Q: What does DFT (r2SCAN) give for SrNiSO2 (Cmcm)?
A: The cell volume V (Z = 4) is 302.7 Å³.

Q: What does DFT (PBEsol) give for monoclinic lanthanum dititanate?
A: The cell volume V (Z = 4) is 548.7 Å³.

Q: What does DFT (r2SCAN) give for body-centered tetragonal indium metal?
A: The unit cell volume (2 atoms) is 52.45 Å³.

Q: What does DFT (r2SCAN) give for CeCsS$_2$ (R-3m)?
A: The unit cell volume (hexagonal axes) is 382.1 Å³ and the number of atoms in the cell is 12.